Computed values

Task: estimate the DFT (r2SCAN) result for monoclinic Sc3RuSi3 (space group No. 12).
Answer: modulus of elasticity in shear 78.0 GPa, Young modulus 193 GPa, Poisson coefficient 0.24, mass per unit volume 4.36 g/cc, bulk modulus −V(∂P/∂V) 122 GPa and universal anisotropy 0.12

Task: estimate the DFT (r2SCAN) result for orthorhombic Ir2PtZn4 (space group No. 65).
Answer: modulus of elasticity in shear 68.1 GPa, Young modulus 181 GPa, Poisson coefficient 0.33, mass per unit volume 13.3 g/cc, bulk modulus −V(∂P/∂V) 179 GPa and universal anisotropy 0.73